[PBEsol+SOC] intermetallic NiAu (R3̄m, #166): net moment m per formula unit = 0.39 μB
[DFT-r2SCAN] rubidium silver fluoride (Rb₃Ag₂F₆) (I4/mmm, #139): net moment m per formula unit = 0.00 μB
[DFT-r2SCAN] SnWMo2O8 (Cm): net moment m per formula unit = 0.00 μB
[r²SCAN+rVV10] rubidium manganese thorium selenide (RbMnThSe₃) (Cmcm, #63): net moment m per formula unit = 4.00 μB